Formula	Space group	Case	Theory	Remark	Surface energy [J/m2]
(110) tetragonal SrCa₂Au surface	No. 99	5.3 Å thick film	HSE	doubtful: it includes the strain energy of another functional's geometry	0.45